r2SCAN+U gives cubic CrIn3F6 (Fm-3m) (remark: has imaginary modes) a lowest phonon frequency ω_min (imaginary shown as negative) of -91 cm-1, a maximum phonon frequency of 543 cm-1 and a highest zone-centre LO frequency of 543 cm-1.